{"compound": "ordered PdTe₀.₅Se₀.₅", "space_group": "R3m", "method": "optB86b-vdW", "density [g/cm³]": 8.29, "energy above competing phases [meV/atom]": 83, "states at Fermi level [per eV per atom]": 0.56}
{"compound": "D022 VAl₃", "method": "r2SCAN meta-GGA", "lattice constant a [Å]": 3.744, "lattice constant c [Å]": 8.240, "density [g/cm³]": 3.792, "mean distance to the nearest neighbour [Å]": 2.647, "shortest distance from V to its first shell of neighbours [Å]": 2.647, "longest distance from V to its first shell of neighbours [Å]": 2.784, "experiment": "a = 3.78, c = 8.33 Å (D0_22)"}
{"compound": "AgTi₃", "space_group": "I4/mmm", "method": "GGA-PBEsol", "density of states within about 0.2 eV of the Fermi level [states/eV per atom]": 1.460, "mean Fermi velocity [10⁵ m/s]": 2.003, "Drude plasma energy (mean over directions) [eV]": 3.658, "Drude plasma energy (in the basal plane) [eV]": 4.021, "Drude plasma energy (along c) [eV]": 2.790, "resistivity times mean free path, ρλ (mean over directions) [10⁻¹⁶ Ω m²]": 9.808}
{"compound": "AuPd₃", "space_group": "R3̄m", "method": "GGA-PBEsol", "calculated band gap [eV]": 0.0}
{"compound": "Rb5Sc3Mo2Se10", "space_group": "C2/m", "method": "HSE06 hybrid DFT", "calculated least direct gap [eV]": 2.04}
{"compound": "ordered Cs₀.₂₅Na₀.₇₅F", "space_group": "Pm3̄m", "method": "GGA-PBEsol", "bulk modulus [GPa]": 35}
{"compound": "BaSb₃Te₄", "space_group": "Pm3̄m", "method": "GGA-PBEsol", "magnetic moment [μB per atom]": 0.0}
{"compound": "MgZnW2O8", "space_group": "P2", "system": "+2.4% uniaxial strain along [001]", "method": "GGA-PBE", "calculated smallest direct gap [eV]": 3.154}
{"compound": "Ir₃Sn", "space_group": "I4/mmm", "method": "r2SCAN meta-GGA", "shear modulus [GPa]": 131, "Young's modulus [GPa]": 341}
{"compound": "LuAcCl₆", "space_group": "P3", "method": "HSE06 hybrid DFT", "calculated least direct gap [eV]": 6.34}
{"compound": "Ti2CGe MAX phase", "space_group": "P63/mmc", "method": "GGA-PBEsol", "phonon-limited resistivity at 300 K [μΩ cm]": 16, "experiment": "resistivity 30 μΩ cm (211 MAX phase, 300 K)"}
{"compound": "HfZr2O6", "space_group": "I4/mmm", "system": "at 3 GPa", "method": "HSE06@PBE", "calculated smallest direct gap [eV]": 5.530}